tetragonal La₂AuIn₇ (space group P4mm, No. 99) by r2SCAN meta-GGA => ρλ along the worst axis 72.1 ×10⁻¹⁶ Ω m²
orthorhombic ScPd₂Sb (space group Pmmn, No. 59) by r2SCAN meta-GGA => ρλ along the worst axis 86.1 ×10⁻¹⁶ Ω m²